{"compound": "lithium magnesium antimonide (Li4MgSb2)", "space_group": "R-3m", "method": "r2SCAN+rVV10", "conventional cell volume (hexagonal axes) [Å³]": 417.7, "number of atoms in the cell": 21}
{"compound": "TaNbW2Ru4Co8", "space_group": "I4mm", "method": "SevenNet-l3i5 (machine-learned potential)", "volume of the unit cell [Å³]": 413.0, "number of formula units Z": 2}
{"compound": "potassium sodium cadmium sulfide (KNaCdS2)", "space_group": "I-4m2", "method": "DFT (r2SCAN)", "unit cell volume [Å³]": 256.5, "number of atoms in the cell": 10}
{"compound": "sodium copper antimonide (NaCu4Sb2)", "space_group": "R-3m", "method": "DFT (r2SCAN)", "conventional cell volume (hexagonal axes) [Å³]": 395.9, "number of atoms in the cell": 21}